DFT results

| formula | symmetry | case | method | remark | result |
|---|---|---|---|---|---|
| Ga3NAs2 | I-4m2 | biaxially strained by +0.5% in the (001) plane | r²SCAN | doubtful: the result may have an error that comes from the set-up or the analysis | longest Ga bond length in the first coordination shell 2.393 angstrom |
| MgFeCoP2 | I-4m2 | - | r²SCAN | - | interband part of Im ε(ω) at a photon energy of 3 eV 8.9; interband part of Im ε(ω) at a photon energy of 5 eV 9.3 |
| Bi2SnS5 | R-3m | - | r2SCAN+rVV10 | - | total magnetic moment per atom 0.00 μ_B/atom |
| wurtzite AlN | P63mc | B on Al's site | HSE06 | - | transition level ε(+1/0) measured from the VBM 0.54 eV; transition level ε(+1/0) measured down from the CBM 5.06 eV |